Simulation summary

ordered ZnSe0.25S0.75 [R3m, #160], calculated at 600 K; r²SCAN; lattice thermal conductivity κL 8.0 W m-1 K-1; phonon thermal conductivity of the isotopically pure crystal 8.1 W m-1 K-1; lattice thermal conductivity of a polycrystal with 100 nm grains 4.1 W m-1 K-1; lattice thermal diffusivity (D_lat) 4.0 mm²/s; CV per unit volume 1.99 MJ/(m³ K); heat-capacity-weighted anharmonic phonon linewidth as a percentage of frequency 4.0
AgSSe2SrY [Cmcm, #63], calculated at 300 K; r²SCAN; lattice thermal conductivity κL 1.6 W m-1 K-1; phonon thermal conductivity of the isotopically pure crystal 1.6 W m-1 K-1; lattice thermal conductivity of a polycrystal with 100 nm grains 1.2 W m-1 K-1; lattice thermal diffusivity (D_lat) 0.98 mm²/s; CV per unit volume 1.61 MJ/(m³ K); heat-capacity-weighted anharmonic phonon linewidth as a percentage of frequency 2.8